Computed values

| formula | space group | case | method | remark | result |
|---|---|---|---|---|---|
| Tl(0001) on Al-ended Ti2AlN(0001) (211 MAX structure) | - | - | r2SCAN+rVV10 | - | work of separation 1.27 J/m²; work of adhesion (at most twice the metal's surface energy) 0.94 J/m²; contact angle 0 degrees; spacing 2.59 Å |
| ScOsH5 | Cmcm | - | DFT-r2SCAN | - | nearest neighbours (Os–H) 1.68 Å; nearest neighbours (Sc–H) 2.14 Å |
| O$_9$Si$_3$SnSr | P$\bar{6}$c2 | - | DFT-r2SCAN | - | hole mass (in the ab plane) 6.9 m_e; hole mass (along c) 1.8 m_e |
| rutile (O$_2$Ti) | - | complex of Mg at the Ti position and Ga at the Ti position | DFT-HSE06 | sensitive to the host's soft mode; the host may rearrange around Ga_Ti–Mg_Ti(+2) | binding energy (positive if they attract) (Ga_Ti(+1) + Mg_Ti(0) + h⁺ → Ga_Ti–Mg_Ti(+2)) 0.19 eV |
| In3GaAl3P7 | R3m | - | evGW0@r2SCAN | - | computed band gap 1.93 eV |
| Li$_3$Ni$_4$O$_8$Sb | C2/m | - | r2SCAN+U | - | energy above hull 38 meV/atom; density 5.60 g/cm³; formation energy with spin-orbit coupling -1.645 eV/atom |
| Br$_6$NaRb$_2$V | Fm$\bar{3}$m | - | r2SCAN+U+rVV10 | - | magnetic moment 0.20 μB/atom |
| Mn3O4 | I41/amd | u: 3.5, double counting: following, bands: pbesol, kelvin: 600 | PBEsol+DMFT at 600 K with U = 3.5 eV | - | magnetic ions' share of the states at the poorer edge of the gap by DMFT, taken as 0 if there is no gap or a wide band sets it 67 % |